DFT results

| crystal | symmetry | functional | volume [Å³/atom] |
|---|---|---|---|
| V2AtCl5 | Pm | r2SCAN+U+rVV10 | 27.1 |